With r²SCAN, we obtain for Ba₄ScWReO₁₂ (R3m, #160) a calculated min. direct gap of 2.36 eV and a calculated Eg (with SOC) of 2.25 eV.

With GW (G₀W₀@r2SCAN), we obtain for Mg6SiO8 (Fm-3m) a calculated min. direct gap of 8.45 eV, a spectral weight of the quasiparticle peak at the VBM of 0.82 and a QP weight at the CBM of 0.87.

With HSE, we obtain for Ba₂CoReO₆ (Fm3̄m, #225) a calculated min. direct gap of 1.24 eV.

Calculations on ordered Rb₀.₇₅K₀.₂₅Br (Pm3̄m, #221) with HSE yield a calculated min. direct gap of 5.54 eV, a calculated Eg (with SOC) of 5.36 eV and a calculated lowest direct bandgap including spin-orbit interaction of 5.36 eV.

With HSE, we obtain for PuOsH₅ (Cmcm, #63) a calculated min. direct gap of 2.31 eV.

With HSE, we obtain for C₁₆H₁₅ClN₄O₂ (P1̄, #2) a calculated min. direct gap of 2.75 eV and a calculated Eg (with SOC) of 2.75 eV.

With r²SCAN, we obtain for Li₅NbO₅ (C2/m, #12) a calculated min. direct gap of 3.69 eV.

Calculations on Cu₂CdSiS₄ (Pmn2₁, #31) with r2SCAN0 yield a calculated min. direct gap of 3.33 eV. In experiments on it, the band gap is 2.45 eV (orthorhombic).

With HSE, we obtain for ordered BeSn₀.₅Si₀.₅P₂ (I4̄, #82) a calculated min. direct gap of 1.91 eV.

With HSE, we obtain for Tl₃Ac₂PuS₆ (C2/m, #12) a calculated min. direct gap of 2.97 eV.

With HSE, we obtain for Cs₃Rb₂NpO₆ (C2/m, #12) a calculated min. direct gap of 3.26 eV, a calculated Eg (with SOC) of 2.88 eV and a calculated lowest direct bandgap including spin-orbit interaction of 2.90 eV.

With HSE, we obtain for Cs3CdCl5 (I4/mcm) a calculated min. direct gap of 4.98 eV and a calculated Eg (with SOC) of 4.95 eV.